At the r2SCAN meta-GGA level, AlAm3O5 in I4/mcm, tetragonal shows a V_zz(Al) of -1.26 ×10²¹ V/m², an electric field gradient asymmetry η at the aluminum nucleus of 0.00, an Al NQCC (absolute value) of 4.46 MHz and a highest Al NQR frequency of 1.34 MHz.

At the r2SCAN meta-GGA level, Ta4Co5Si3 in Amm2, orthorhombic shows a formation energy from the elements of -0.5 eV/atom.

According to r2SCAN meta-GGA, Ti4NbN5 in C2/m, monoclinic has an interband contribution to ε_2 at 0.5 eV of 107, an interband contribution to ε_2 at 0.75 eV of 35, an interband contribution to ε_2 at 1 eV of 15, an interband contribution to ε_2 at 1.25 eV of 9.0, an interband contribution to ε_2 at 1.5 eV of 6.1 and an interband contribution to ε_2 at 2 eV of 2.8.

According to DFT (PBEsol), BaPdZnAs2 in I-4m2, tetragonal has a density of electronic states g(E) within roughly 0.2 eV on either side of the Fermi level of 0.482 states/eV per atom, a ħω_p (directional average) of 3.917 eV, a Drude ħω_p (ab-plane component) of 4.234 eV, a free-carrier plasma energy in the c direction of 3.191 eV, a (ρλ)_avg over directions of 16.87 10⁻¹⁶ Ω m² and a bulk resistivity × MFP, basal plane of 14.74 10⁻¹⁶ Ω m².